As2TeSeS (#9) / r2SCAN+rVV10 / unit cell volume (20 atoms) 588.2 Å³
LuBrF2 (#164) / PBE0 / volume of the unit cell 74.04 Å³ / number of atoms in the cell 4
Lu2ZnSi2 (#71) / PET-OMat-S (machine-learned potential) / unit cell volume (10 atoms) 191.3 Å³ / volume per atom 19.13 Å³
Ta2NbGa2 (P4/mbm) / MS-PBEl / unit-cell volume (Z = 2) 164.3 Å³
Nb2Ru3Mo4 (#164) / GGA-PBEsol / cell volume V 136.8 Å³ / number of formula units Z 1
La2TiCoS6 (#225) / GGA-PBEsol / volume of the unit cell 754.4 Å³ / number of formula units Z 4
WAl3 (#123) / OFR2 / unit-cell volume 61.78 Å³ / number of formula units Z 1
In4As3P (P-43m) / GFN1-xTB (tight binding) / conventional cell volume (8 atoms) 221.4 Å³
Sr3Rh7Cu2 (#166) / HSE / unit cell volume (hexagonal axes) 638.6 Å³ / number of formula units Z 3
Pd6SiAs2 (#189) / r²SCAN / cell volume V 135.4 Å³ / number of formula units Z 1
W2MoGa2 (#127) / GGA-PBEsol / volume of the conventional unit cell (Z = 2) 150.8 Å³
Rb3VO4 (#121) / PET-MAD-S 1.6 (machine-learned potential) / unit cell volume (16 atoms) 362.2 Å³
Y4Ga3Si (#25) / r²SCAN / volume of the unit cell 186.6 Å³ / number of formula units Z 1 / volume per atom 23.33 Å³
TiMo3Se8 (#44) / rev-vdW-DF2 / conventional cell volume 497.6 Å³ / number of atoms in the cell 24
Nb2Cd3P4 (#215) / PET-OMAD-S (machine-learned potential) / unit-cell volume 192.9 Å³ / number of atoms in the cell 9
Sn2Ge3Pb7 (P3m1) / GGA-PBEsol / unit cell volume (Z = 1) 416.3 Å³ / volume per atom 34.69 Å³